Within DFT-PBEsol, monoclinic lithium metazirconate is found to have a mean Zr–neighbor distance (6 nearest neighbors) of 2.094 Å.